With r2SCAN meta-GGA, we obtain for Mn3Pt4Ga [I4/mmm] (remark: metallic, and in good metals electrons carry most of the heat) a Pugh's ratio B/G of 2.28, a v<sub>l</sub> of 4.53 km/s, a shear wave velocity of 2.38 km/s, an average sound speed v<sub>avg</sub> of 2.66 km/s, a Debye temperature θ<sub>D</sub> of 324 K and a minimum lattice thermal conductivity of 0.86 W/m·K. With r²SCAN+rVV10, we obtain for the rock-salt cadmium telluride(331) surface [Fm-3m] a work function φ of 5.14 eV. When CdTe (F-43m) is measured, the work function is 5.7 eV (p-type, approximate value). Calculations on tetragonal Al<sub>5</sub>Co<sub>4</sub>Ta [P4/mmm] with MACE-MPA-0 (machine-learned potential) (remark: without LO-TO splitting) yield a highest optical phonon frequency at Γ of 373 1/cm. With HSE06 hybrid DFT, we obtain for Ba2CdSe3 [Pnma] a calculated smallest direct gap of 2.59 eV. Calculations on tetragonal Br<sub>5</sub>CuRbTl<sub>2</sub> [I4cm] with r²SCAN+U+rVV10 yield a Fermi-level density of states g(E<sub>F</sub>) in the presence of SOC of 0.43 per eV per atom. With r²SCAN+rVV10, we obtain for monoclinic HfMnSe<sub>4</sub> [P2/m] (600 K) a phononic part of the thermal conductivity of 2.4 W/m·K, a lattice thermal conductivity κ<sub>l</sub> in the absence of isotopic disorder of 2.4 W/m·K, a κ<sub>lat</sub> (grain size 100 nm) of 1.8 W/m·K, a lattice thermal diffusivity (D<sub>lat</sub>) of 1.4 mm²/s, an isochoric heat capacity per unit volume of 1.76 MJ/(m³ K) and a heat-capacity-weighted relative anharmonic linewidth (% of phonon frequency) of 4.1. Calculations on rhombohedral Cu<sub>3</sub>NbS<sub>3</sub>Se [R3m] with r²SCAN shifted to the HSE06 gap yield a calculated onset energy in excess of the band gap E<sub>g</sub> of 0.59 eV, a photon energy hν at the 10 per micron onset of direct absorption of 3.21 eV, a coefficient of direct absorption for 589 nm light of 0.00 per μm and an ideal solar cell efficiency η (thickness L = 0.5 μm, direct absorption) of 3.1 %. With r2SCAN meta-GGA, we obtain for orthorhombic GdIn<sub>3</sub>PdPt<sub>2</sub>Y<sub>2</sub> [Amm2] a formation enthalpy of -1.06 eV per atom. Calculations on rhombohedral CuF<sub>2</sub>Ni [R-3m] with r²SCAN+U+rVV10 yield a Cu-3d N(E<sub>F</sub>) per eV per Cu atom of 0.083, a Ni-3d N(E<sub>F</sub>) per eV per Ni atom of 0.014 and a F-2p N(E<sub>F</sub>) per eV per F atom of 0.001. With r²SCAN+rVV10 shifted to the HSE06 gap, we obtain for trigonal MoSe<sub>2</sub>Te<sub>2</sub>W [P3m1] a long-wavelength index of refraction of 3.78, an ε<sub>∞</sub> of 14.3, a n at 589 nm of 4.52, a birefringence in the long-wavelength limit of 0.787, a birefringence value (Δn) at λ = 589 nm of 1.119 and a photon energy hν at the 1 per micron onset of direct absorption of 1.49 eV. With r2SCAN meta-GGA, we obtain for hexagonal EuNaP<sub>2</sub>Pt<sub>2</sub> [P6<sub>3</sub>/mmc] a reflection dip wavelength λ<sub>dip</sub> of 390 nm and a dip reflectance of 24 %. With GGA-PBEsol, we obtain for Fe3Co4Pt [I4/mmm] a lattice constant a of 3.902 Å and a unit-cell parameter c of 12.10 Å. With a dielectric-dependent hybrid + spin-orbit coupling, we obtain for the interface of BaTiO<sub>3</sub> with KNbO<sub>3</sub>, pseudomorphic on SrTiO<sub>3</sub>(001) a calculated energy gap of BaTiO<sub>3</sub> of 3.20 eV and a calculated energy gap of KNbO<sub>3</sub> of 2.98 eV. With HSE06 + spin-orbit coupling, we obtain for orthorhombic In<sub>2</sub>P<sub>4</sub>Sr<sub>3</sub> [Pnnm] an intrinsic Seebeck coefficient at 900 K of -308 uV/K. With r²SCAN with HSE06 band edges, we obtain for Sb incorporated on the Te sublattice in monoclinic O<sub>9</sub>Te<sub>2</sub>V<sub>2</sub> [P2<sub>1</sub>/c] (Wyckoff 4e, fractional coordinates (0.46, 0.22, 0.56), defect formation energy minimized over allowed chemical potentials) a defect formation energy ΔH<sub>D</sub>,q (q = +1, E<sub>F</sub> = E<sub>V</sub>) of 0.43 eV, a defect formation energy ΔH<sub>D</sub>,q (q = 0, E<sub>F</sub> = E<sub>V</sub>) of 1.76 eV and a defect formation energy ΔH<sub>D</sub>,q (q = -1, E<sub>F</sub> = E<sub>V</sub>) of 2.80 eV. With GGA-PBEsol, we obtain for a neutral N vacancy defect (next to 3 Hf and 3 Zr) in rhombohedral Hf<sub>3</sub>N<sub>8</sub>VZr<sub>4</sub> [R-3m] (32-atom supercell, elemental reference states) an energy of formation of 3.50 eV.